Computed values

Rb$_2$NiCl$_5$ (I4mm, #107), barium-for-rubidium substitution, 1/8 substitution
functional: r2SCAN
cell parameter a: 7.101 angstrom
unit-cell parameter c: 9.331 angstrom
average nearest-neighbor distance at the 10-coordinate dopant site: 3.302 angstrom
atomic volume change ΔΩ/Ω$_0$: -0.435 %

Mg$_5$Pt$_2$AgIn$_2$ (P4/mbm, #127)
functional: r2SCAN
interband ε$_2$ at 3 eV: 5.9
interband ε$_2$ at 5 eV: 3.5

KSi (potassium silicide) (I4$_1$/acd, #142)
functional: r2SCAN
lattice thermal conductivity along the most conductive direction at room temperature (BTE, r2SCAN): 0.69 W/(m K)

Na$_3$Cr(PO$_4$)$_2$ (C2/m, #12)
functional: r2SCAN+U
shortest P–O bond length: 1.51 angstrom
shortest Cr–O bond length: 1.97 angstrom
shortest Na–O bond length: 2.25 angstrom

amorphous As–Te–Se–S (30 at.% As, 26 at.% Te, 20 at.% Se and 24 at.% S)
functional: r2SCAN+rVV10
remark: a learned potential made the glass; this method failed its lab check; its conductivities tend to be low
thermal conductivity at room temperature from Allen-Feldman theory: 0.140 W/(m K)
thermal diffusivity at room temperature: 0.107 mm²/s

Ag$_3$CrO$_4$F (P-43m, #215)
functional: r2SCAN
remark: signs depend on the cell's orientation
piezoelectric coefficient d$_{14}$: 86.0 pC/N

C$_{16}$H$_{13}$NO$_6$W (P-1, #2)
functional: r2SCAN+rVV10
theoretical VBM–CBM gap: 3.01 eV

Sr$_8$Pd$_2$P (C2/m, #12)
functional: r2SCAN+rVV10
DOS at E$_F$: 0.74 per eV per atom

HgRh$_2$Se$_4$ (Fd-3m, #227), mercury vacancy defect, in the growth regime where the defect forms most readily
functional: r2SCAN with HSE06 band edges
remark: further charges may be stable
E$_f$(q = -1, E$_F$ = E$_{VBM}$): 1.59 eV
E$_f$(q = -2, E$_F$ = E$_{VBM}$): 2.19 eV

Cd3AsBr2Cl (Pm)
functional: r2SCAN
theoretical minimum direct band gap: 1.214 eV

Ta$_7$W (R-3m, #166)
functional: r2SCAN
remark: metallic, and in good metals electrons carry most of the heat
K/G: 3.11
speed of longitudinal sound waves: 4.23 km s⁻¹
transverse sound velocity: 2.01 km s⁻¹
average elastic wave velocity v$_m$: 2.26 km s⁻¹
T$_{Debye}$: 258 K
minimum lattice thermal conductivity: 0.68 W/(m K)

Ni$_2$GaAl$_2$ (P-3m1, #164)
functional: r2SCAN
compression modulus: 147 GPa

Hf$_2$Zn$_3$Ga$_3$ (Pmmm, #47)
functional: r2SCAN
partial DOS of Hf 5d states at E$_F$ per eV and Hf atom: 0.53
partial DOS of Zn 3d states at E$_F$ per eV and Zn atom: 0.010
partial DOS of Ga 4s states at E$_F$ per eV and Ga atom: 0.011
partial DOS of Ga 4p states at E$_F$ per eV and Ga atom: 0.14

Ba2 Bi1 Ir3 O12(20$\bar{1}$) surface (C2/m), terminated by half a plane of Bi over Ba
functional: r2SCAN
vacuum work function: 4.11 eV

ScHSSe (Cmc21)
functional: r2SCAN+rVV10
m$_e$*: 1.03 m₀

CsRb$_2$At$_3$ (P-3m1, #164)
functional: r2SCAN+rVV10
m$_e$*: 0.29 m₀

Ca$_2$Pd$_2$Zn (Immm, #71)
functional: r2SCAN
theoretical VBM–CBM gap: 0.00 eV

TaTe$_2$Cl$_2$ (C2/m, #12)
functional: HSE06
theoretical smallest direct band-gap energy E$_g$,dir: 0.61 eV
theoretical band gap with SOC: 0.60 eV
theoretical min. direct gap (incl. SOC): 0.65 eV

Zr$_3$Cu$_2$Ga$_4$ (C2/m, #12)
functional: r2SCAN
average QTAIM atomic volume of Zr: 15.2 Å3
average QTAIM atomic volume of Cu: 15.6 Å3
average QTAIM atomic volume of Ga: 18.6 Å3

Nb$_4$Co$_5$Bi$_5$ (I-4, #82)
functional: r2SCAN
n(Nb 4d) per atom summed over filled states: 4.3
occupied Nb 4d band centre relative to the VBM: -2.10 eV
n(Co 3d) per atom summed over filled states: 8.0
occupied Co 3d band centre relative to the VBM: -1.43 eV
n(Bi 6s) per atom summed over filled states: 1.6
occupied Bi 6s band centre relative to the VBM: -11.30 eV

Ag$_3$CuCl$_4$ (I-42m, #121)
functional: r2SCAN
volume: 24.6 Å^3/atom

C13H10O5 (P-1)
functional: r2SCAN+rVV10 shifted to the HSE06 gap
E$_{onset}$ (direct absorption, α = 1/μm): 3.97 eV
theoretical absorption onset relative to the band gap: 0.12 eV
E$_{onset}$ (direct absorption, α = 10/μm): 4.75 eV
coefficient of direct absorption for 589 nm light: 0.00 per μm
η$_{max}$ of an ideal 0.5 μm thick solar cell (direct transitions only): 0.1 %

B$_6$As (boron subarsenide) (R-3m, #166), small electron polaron
functional: r2SCAN
remark: no self-trapped carrier was found
self-trapping energy: 0.00 eV

Sc$_4$PS$_3$ (Cmmm, #65)
functional: r2SCAN
σ$_{abs}$/V for a small spherical nanoparticle in water at λ = 400–700 nm: 29 μm²/μm³
σ$_{abs}$/V for a small spherical nanoparticle in water at λ = 700–1350 nm: 14 μm²/μm³

Li$_6$UO$_6$ (hexalithium uranate) (R-3m, #166)
functional: r2SCAN
static dielectric constant: 6.6

NiPdSi (P-62m, #189)
functional: PBEsol+DMFT at 600 K with a fixed double counting, paramagnetic
DMFT-calculated electronic gap of the paramagnet: 0.0 eV
DMFT mass enhancement 1/Z: 1.09
Sommerfeld constant per formula unit calculated within DMFT: 1.9 mJ/(mol K²)
largest single-axis instantaneous local moment from dynamical mean-field theory: 0.94 Bohr magnetons
maximum persistent local magnetic moment along one axis in the paramagnetic state (DMFT): 0.00 Bohr magnetons

K$_2$Ni$_2$Mo$_3$O$_{12}$ (P2$_1$/c, #14)
functional: r2SCAN+U
energy above hull (E$_{hull}$): 0.0 meV atom⁻¹
density ρ: 3.83 g/cm³

L12 Pd$_3$Sn
functional: r2SCAN with spin–orbit coupling
remark: The undoped crystal's own electrons and holes change the coefficient by 10 μV/K or more up to 10²¹ per cm³ at 300 K, up to 10²¹ at 600 K and up to 10²¹ at 900 K, and the second set's often at heavier doping and lower temperature too. Those values hang on the overlap, and on giving electrons and holes the same relaxation time
thermoelectric power of the undoped crystal at room temperature: 43 μV K⁻¹
thermoelectric power of the undoped crystal at 600 K: 63 μV K⁻¹
thermoelectric power of the undoped crystal at 900 K: 61 μV K⁻¹

CaAu$_2$Ge$_2$ (I4/mmm, #139)
functional: AM05
DOS near E$_F$ (about ±0.4 eV): 0.319 states/eV per atom

Mn$_3$F$_8$ (Cc, #9)
functional: r2SCAN+U+rVV10
Curie point temperature: 22 K
mean-field estimate of the ordering temperature: 42 K
asymptotic Curie temperature: 41 K
magnon bandwidth: 8.2 meV
magnon stiffness: 5.2 meV Å²
A$_{ex}$: 0.19 pJ/m

MgIn$_2$SnAs$_4$ (I-42m, #121), (001) biaxial strain, ε$_∥$ = +1.5%, ε$_⊥$ = 0
functional: r2SCAN
minimum optical phonon frequency ω$_{min}$ at the Γ point (imaginary modes negative): 63.96 cm-1

ZnInOF$_3$ (Amm2, #38)
functional: r2SCAN+rVV10
shear modulus of elasticity: 36 GPa
Young's modulus: 99 GPa